Computed values

monoclinic zirconium titanium selenide Zr$_{4}$TiSe$_{5}$ in C2/m was studied in r2SCAN meta-GGA, where its average distance from the Se site to its first coordination shell equals 2.720 Å.